compound & symmetry & system & theory & remark & result \\
\hline
AgCuNiF6 & P-1 & - & r²SCAN+U & - & electrons per atom (filled shells, F 2p) 5.7; band centre from the valence band top (filled shells, F 2p) -3.66 eV \\
Mg$_{6}$NiO$_{8}$ & Fm$\bar{3}$m & - & r²SCAN+U & - & static permittivity 8 \\
MgGaAlSe4 & I-4 & holes & r²SCAN with spin–orbit coupling & - & Seebeck coefficient at 900 K (doping 1e+18 per cm³) 761 μV/K; Seebeck coefficient at 900 K (doping 1e+19 per cm³) 563 μV/K; Seebeck coefficient at 900 K (doping 1e+20 per cm³) 367 μV/K; Seebeck coefficient at 900 K (doping 1e+21 per cm³) 183 μV/K \\
β-ReCl4 & P2/c & - & r²SCAN+rVV10 & - & electrons per atom (filled shells, Re 5d) 5.1; band centre from the valence band top (filled shells, Re 5d) -3.42 eV; electrons per atom (filled shells, Cl 3p) 5.3; band centre from the valence band top (filled shells, Cl 3p) -3.20 eV \\
SbAsSe$_{3}$ & Pnma & V$_{Sb}$ center, optimal growth conditions for forming the defect & r²SCAN+rVV10 with HSE06 band edges & further charges may be stable & formation energy with Fermi level at valence band top (charge +1) 0.54 eV; formation energy with Fermi level at valence band top (charge -1) 1.28 eV; formation energy with Fermi level at valence band top (charge -3) 1.88 eV \\
SrHf$_{2}$H$_{6}$ & P4/nmm & - & DFT-r2SCAN & - & bulk modulus 89 GPa \\
ScRhCuZn & I$\bar{4}$m2 & - & DFT-r2SCAN & - & plasma frequency 4.81 eV; rms Fermi velocity 5.71 ×10⁵ m/s; resistivity times mean free path 12.6 ×10⁻¹⁶ Ω m²; lowest plasma frequency 3.52 eV; highest plasma frequency 6.68 eV; resistivity times mean free path along best axis 6.44 ×10⁻¹⁶ Ω m² \\
Rb$_{2}$S$_{2}$ & P$\bar{6}$2m & P$_{S}$ center, 4h site at (1/3, 2/3, 0.18) & DFT-HSE06 & - & transition level above valence band (+1/0) 0.17 eV; transition level below conduction band (+1/0) 2.51 eV; transition level above valence band (0/-1) 1.88 eV; transition level below conduction band (0/-1) 0.80 eV \\